Calculated properties

At the r²SCAN level, orthorhombic H1 N2 P1 in P2₁2₁2₁, #19 shows a second-order elastic constant C44 of 78.5 GPa, a second-order elastic constant C55 of 83.7 GPa and a second-order elastic constant C66 of 55.9 GPa.